formula; symmetry; system; theory; remark; result; experiment
Ta3V3CN2; No. 156; -; PET-OMAD-S (machine-learned potential); -; lowest optical phonon at the zone centre (negative if imaginary) 45.71 cm⁻¹; -
Mo3Cr13; Amm2; -; DFT-r2SCAN; -; magnetic moment 0.01 μB per atom; -
PbTiO3; No. 15; -; r2SCAN + spin-orbit coupling; -; "valence spin splitting 0.00 meV; valence spin splitting coefficient α 0.00 eV Å; conduction spin splitting 0.00 meV; conduction spin splitting coefficient α 0.00 eV Å"; -
fluorite-type SrCl2; Fm-3m; on the r2SCAN+rVV10 structure; DFT-r2SCAN; of the electrons alone, at long wavelengths; "refractive index 1.67; birefringence 0.000"; refractive index 1.65 (at 589 nm)
LaScGe2O7; No. 5; -; DFT-r2SCAN; -; "shear modulus 49.5 GPa; Young's modulus 131 GPa; Poisson ratio 0.32; density 4.85 g/cm³; hydrostatic bulk modulus 115 GPa; universal anisotropy index 1.4"; -
Na5InO4; No. 59; -; DFT-r2SCAN; -; electron effective mass 0.38 electron masses; -
Ca4AuAg2; No. 166; neutral missing Ag atom (VAg), 28-atom simulation cell; DFT-r2SCAN; -; "mean outward shift of the defect site's first shell of neighbours 0.012 Å; largest shift of a host atom 0.105 Å"; -
NaLa2(CO3)3F; P-6m2; -; DFT-r2SCAN; -; "work of adhesion to Pd(001) by r2SCAN 0.53 J/m²; energy of the interface with Pd(001) by r2SCAN 2.02 J/m²; wetting ratio with Pd(001) by r2SCAN 0.15"; -
ZnGe2O5; No. 15; -; DFT-r2SCAN; -; "lowest optical phonon at the zone centre (negative if imaginary) 55.25 cm⁻¹; mean electronic relative permittivity 3.589; long-wavelength refractive index (mean over directions) 1.894"; -
ordered Mg0.5Cd0.5Se; No. 123; -; PET-OMAD-S (machine-learned potential); -; volume 21.5 Å³ per atom; -
Ca2V2O7; C2/m; Dy on Ca's site, in the growth that favours it most; r2SCAN with HSE06 band edges; further charges may be stable; "formation energy with Fermi level at valence band top (charge +1) -3.06 eV; formation energy with Fermi level at valence band top (charge 0) 0.67 eV"; -
Nb6IrAu; No. 200; -; DFT-r2SCAN; metallic, and in good metals electrons carry most of the heat; "bulk over shear modulus 2.33; longitudinal sound speed 5.45 km/s; transverse sound speed 2.85 km/s; mean sound speed 3.19 km/s; Debye temperature 366 K; minimum lattice thermal conductivity 0.93 W/(m K)"; -